Calculated properties

β-Si3N4 (space group P63/m), Ge on Si's site / r²SCAN with HSE06 band edges / (0/2−) charge transition level above the VBM 4.67 eV / (0/2−) charge transition level below the CBM 1.10 eV
sinoite (disilicon dinitride oxide), interstitial tantalum atom / hybrid DFT (HSE06) / (4+/3+) charge transition level above the VBM 0.09 eV / (4+/3+) charge transition level below the CBM 6.50 eV / (3+/2+) charge transition level above the VBM 1.95 eV / (3+/2+) charge transition level below the CBM 4.63 eV
O'-form diphosphorus pentoxide, nitrogen-on-oxygen substitution, 4c lattice site at (0.23, 0.25, 0.01) in reduced coordinates / hybrid DFT (HSE06) / (0/−) charge transition level above the VBM 2.12 eV / (0/−) charge transition level below the CBM 5.31 eV
perovskite calcium zirconium sulfide (space group Pnma, orthorhombic), europium-on-calcium substitution / hybrid DFT (HSE06) / (+/0) charge transition level above the VBM 0.81 eV / (+/0) charge transition level below the CBM 1.22 eV